{"formula": "In24VSi11S36", "sg": "No. 1", "xc": "r²SCAN+rVV10", "remark": "the magnetic order is undecided", "total magnetic moment per formula unit [μB]": 1.00}
{"formula": "ThCu5Al7", "sg": "Imm2", "xc": "DFT-r2SCAN", "total magnetic moment per formula unit [μB]": 0.00}
{"formula": "InGaN2", "sg": "I-42d", "xc": "r²SCAN+rVV10", "total magnetic moment per formula unit [μB]": 0.00}
{"formula": "KCrCl3", "sg": "No. 72", "xc": "r²SCAN+U", "total magnetic moment per formula unit [μB]": 4.0}
{"formula": "cobalt antimonate (CoSb2O6)", "sg": "No. 162", "xc": "DFT-PBEsol", "remark": "not the ground state", "total magnetic moment per formula unit [μB]": 3.00}
{"formula": "LiGa3Sb2Se2", "sg": "P-4m2", "xc": "DFT-r2SCAN", "total magnetic moment per formula unit [μB]": 0.00}
{"formula": "UFe4Si4", "sg": "No. 87", "xc": "DFT-PBEsol", "remark": "not the ground state; doubtful", "total magnetic moment per formula unit [μB]": 1.96}
{"formula": "NiSi2Se5F", "sg": "P1", "xc": "r²SCAN+rVV10", "total magnetic moment per formula unit [μB]": 0.1}
{"formula": "WMn", "sg": "No. 221", "xc": "DFT-r2SCAN", "total magnetic moment per formula unit [μB]": 1.3}
{"formula": "ThHg2", "sg": "No. 194", "xc": "DFT-r2SCAN", "total magnetic moment per formula unit [μB]": 0.00}
{"formula": "Ni2TiGe", "sg": "No. 225", "xc": "DFT-r2SCAN", "total magnetic moment per formula unit [μB]": 0.00}
{"formula": "TlVBr3", "sg": "No. 194", "xc": "r²SCAN+U+rVV10", "total magnetic moment per formula unit [μB]": 0.00}
{"formula": "Cr2SeS", "sg": "No. 187", "xc": "DFT-r2SCAN", "remark": "the magnetic order is undecided", "total magnetic moment per formula unit [μB]": 0.00}
{"formula": "zinc-blende MnSe", "sg": "F-43m", "xc": "r²SCAN+rVV10", "total magnetic moment per formula unit [μB]": 0.00}
{"formula": "AuRhO2", "sg": "No. 166", "xc": "r²SCAN+rVV10", "total magnetic moment per formula unit [μB]": 0.00}
{"formula": "LiCuGa2", "sg": "No. 225", "xc": "r²SCAN+rVV10", "total magnetic moment per formula unit [μB]": 0.00}